Computed values

PBE run on TbCr2B6 (Immm) finished: crystallographic density Dx = 6.58 g/cm³, energy above the convex hull of competing phases = 5 meV per atom, DOS(EF) = 0.46 per eV per atom
PBE run on YPtSi (Pnma) finished: crystallographic density Dx = 9.19 g/cm³, energy above the convex hull of competing phases = 7 meV per atom, cohesive energy per atom = 5.97 eV/atom, DOS(EF) = 0.45 per eV per atom
r²SCAN run on lead palladium oxide (Imma) finished: crystallographic density Dx = 9.43 g/cm³, energy above the convex hull of competing phases = -15 meV per atom, cohesive energy per atom = 4.08 eV/atom, DOS(EF) = 0.01 per eV per atom
r2SCAN+rVV10 run on Ta12Re4PdSe2 (I4/mmm), spin-unpolarized finished: crystallographic density Dx = 16.02 g/cm³, cohesive energy per atom = 7.84 eV/atom, DOS(EF) = 0.714 per eV per atom
r2SCAN+rVV10 run on GaAlF6 (R-3) finished: crystallographic density Dx = 4.07 g/cm³, cohesive energy per atom = 4.93 eV/atom
r2SCAN+rVV10 run on LiCuO2 (C2/m) finished: crystallographic density Dx = 4.66 g/cm³, energy above the convex hull of competing phases = 30 meV per atom, cohesive energy per atom = 4.15 eV/atom
r²SCAN run on TiNb2CN2 (I4/mmm) finished: crystallographic density Dx = 7.127 g/cm³, mean NN distance = 2.126 angstrom, unit cell dimension a = 3.094 angstrom, c-axis length = 13.32 angstrom, average Ti-site bond length (6 nearest neighbors) = 2.199 angstrom
r2SCAN+rVV10 run on PdSeS (P-3m1) finished: crystallographic density Dx = 6.44 g/cm³, cohesive energy per atom = 3.68 eV/atom, DOS(EF) = 0.351 per eV per atom
PBE run on Ti5MnFe4Pt2 (P4/mmm) finished: crystallographic density Dx = 9.16 g/cm³, energy above the convex hull of competing phases = 39 meV per atom, cohesive energy per atom = 5.58 eV/atom, DOS(EF) = 0.45 per eV per atom
r²SCAN run on LiFeF4 (P21/c) finished: crystallographic density Dx = 3.54 g/cm³, energy above the convex hull of competing phases = 5 meV per atom, cohesive energy per atom = 4.43 eV/atom
r²SCAN run on YWC2 (Pnma) finished: crystallographic density Dx = 9.46 g/cm³, energy above the convex hull of competing phases = 6 meV per atom, cohesive energy per atom = 7.21 eV/atom, DOS(EF) = 0.28 per eV per atom
r2SCAN+rVV10 run on EuGa2O4 (C2221) finished: crystallographic density Dx = 5.81 g/cm³, energy above the convex hull of competing phases = 78 meV per atom, cohesive energy per atom = 5.23 eV/atom, DOS(EF) = 0.35 per eV per atom